Calculated properties

hcp Fe [P63/mmc], +0.75% biaxial strain in the (11-20) plane | HSE06 hybrid DFT (remark: without LO-TO splitting) | highest zone-center phonon frequency 328 cm-1
TaPt2SSe5 [P3m1], at 2 GPa | rVV10 (remark: without LO-TO splitting) | highest zone-center phonon frequency 305 cm-1